Compound  Symmetry  Theory  Unit cell volume (9 atoms) [Å³]
NbTiGe  P-62m  r2SCAN  148.0